formula; symmetry; functional; average volume per atom [Å³/atom]
Pt5Cu6; #1; r2SCAN; 13.4
CrTiO4; I-4; r²SCAN+U; 10.0